Simulation summary

## Al1 Ni7 in #225
r2SCAN results
calculated band-gap energy: 0.00 eV

## diamond (carbon), N substitutional, in the growth that favours it most
r2SCAN with HSE06 band edges results
defect formation energy ΔH_D,q (q = +1, E_F = E_V): 1.32 eV
defect formation energy ΔH_D,q (q = 0, E_F = E_V): 4.70 eV
defect formation energy ΔH_D,q (q = -1, E_F = E_V): 9.30 eV

## Au3 Nb4 in #191
PET-MAD-S 1.6 (machine-learned potential) results
polycrystalline shear modulus in the Voigt-Reuss-Hill approximation: 72.31 GPa
Hill-averaged Young's modulus: 192.8 GPa
elastic constant C11: 297.3 GPa
elastic constant C12: 169.9 GPa
elastic constant C13: 121.3 GPa
elastic constant C33: 313.1 GPa

## La1 Np2 Te6 Tl3 in #12
r2SCAN+rVV10 results
net magnetic moment μ: 0.00 Bohr magnetons per atom

## YLuS3 in Cmcm, (110) surface, 3.6 Å film
mBEEF results
remark: doubtful: it includes the strain energy of another functional's geometry
surface energy γ: 0.83 J m⁻²

## ABW-type RbAlSiO4, p-type conduction
HSE06 + spin-orbit coupling results
absolute Seebeck coefficient S(T = 300 K) at doping level N = 1e+18 cm⁻³: 690 μV/K
absolute Seebeck coefficient S(T = 300 K) at doping level N = 1e+19 cm⁻³: 492 μV/K
absolute Seebeck coefficient S(T = 300 K) at doping level N = 1e+20 cm⁻³: 298 μV/K
absolute Seebeck coefficient S(T = 300 K) at doping level N = 1e+21 cm⁻³: 126 μV/K

## O14 Rh1 Si2 Sr8 in #5
r2SCAN results
electron density-of-states effective mass: 20 mₑ
N_C (300 K): 2.2e+21 cm⁻³
energy separation to the next conduction band of the same spin: 1.81 eV
valence-band hole effective mass: 48 mₑ
hole density-of-states effective mass: 14 mₑ
effective density of states in the valence band at room temperature: 1.4e+21 cm⁻³

## Fe4Co2PtNi3 in Amm2
r2SCAN results
DOS within ~0.2 eV of E_F: 0.663 states/eV per atom
degree of spin polarisation around E_F: -60.75 %
largest local magnetic moment (spin contribution): 3.068 μB

## O1 Sc2 Ti1 Zr1 in #123
r2SCAN + spin-orbit coupling results
magnetic anisotropy energy density: -0.079 MJ/m³
MCA energy: -0.044 meV per magnetic atom

## Ba2 Bi1 Mg1 O6 in #225
r2SCAN results
spectral reflectance R(λ) at 450 nm: 11 %
spectral reflectance R(λ) at 550 nm: 10 %
spectral reflectance R(λ) at 633 nm: 6 %
spectral reflectance R(λ) at 650 nm: 6 %

## S5 Te1 Zn6 in #8, -1% uniaxial strain along [010]
HSE06 results
length of lattice vector a: 20.45 Å
length of lattice vector b: 3.886 Å
c-axis length: 6.818 Å
mass density: 4.428 g/cm³
avg. NN distance r_NN: 2.366 Å
minimum first-shell distance around Zn: 2.316 Å

## YCo2Zn9 in I41/amd
r2SCAN results
Bader partial charge averaged over Y sites: 1.69 e
Bader partial charge averaged over Co sites: -0.27 e
Bader partial charge averaged over Zn sites: -0.13 e